Calculated properties

monoclinic Y₂Cr₂C₃ (C2/m)
functional: r2SCAN
hull distance: 29 meV/atom
cohesive energy (E_coh): 5.75 eV/atom
density of states at the Fermi energy: 0.38 per eV per atom
unrenormalised electronic heat capacity coefficient: 6.23 mJ/(mol K²)
calculated density: 5.51 g/cm³

HfFeRhIn (F-43m), on the lattice of HfFeRhAl
functional: PBEsol+DMFT
Sommerfeld coefficient γ: 1.704 mJ/(mol K²)

A15 triniobium tin (Nb3Sn), -3% (110) biaxial strain
functional: PBEsol+DMFT
Sommerfeld coefficient γ: 13.028 mJ/(mol K²)
expt.: unstrained Nb3Sn (Pm-3n): Sommerfeld coefficient 54 mJ/(mol K²) (sintered powder, in 52 kG field, extrapolated to 0 K)

TiN (titanium nitride)
functional: PBEsol+DMFT
Sommerfeld coefficient γ: 2.354 mJ/(mol K²)
expt.: Sommerfeld coefficient 2.5 mJ/(mol K²) (low-temperature specific heat)

tetragonal Sn₃SbTe₂ (I4mm)
functional: r2SCAN+rVV10
hull distance: 23 meV/atom
cohesive energy (E_coh): 3.20 eV/atom
density of states at the Fermi energy: 0.33 per eV per atom
unrenormalised electronic heat capacity coefficient: 4.68 mJ/(mol K²)
calculated density: 6.63 g/cm³
SOC-corrected formation energy: -0.163 eV/atom

SrFe2Se4 (I4/m), +2.4% biaxial strain in the (001) plane
functional: PBEsol+DMFT
Sommerfeld coefficient γ: 33.775 mJ/(mol K²)

orthorhombic Mg₃VN₂Se₂ (Pca2₁)
functional: PET-MAD, harmonic, on a structure that the potential relaxed and DFT didn't
ω_upper/ω_lower of the lowest phonon gap (MLIP, 1 if none): 1.19
MLIP zero-point energy E_ZPE: 53.2 meV/atom
vibrational entropy at 298 K from a machine-learning potential: 196.0 J/(mol K)

tetragonal La₂MgRh₃Ge₄ (P4̄m2)
functional: r2SCAN
hull distance: 56 meV/atom
cohesive energy (E_coh): 4.97 eV/atom
density of states at the Fermi energy: 0.59 per eV per atom
unrenormalised electronic heat capacity coefficient: 14.0 mJ/(mol K²)
calculated density: 7.70 g/cm³